Computed values

Crystal & Space group & Method & Theoretical lowest direct bandgap [eV] \\
\hline
Rb$_8$Sb$_2$O$_9$ & P-1 & DFT (r2SCAN) & 0.99 \\